* rhombohedral Cu$_{2}$NiSr in R$\bar{3}$m, rhombohedral: WC unit cell volume (hexagonal axes) 223.3 Å³, number of atoms in the cell 12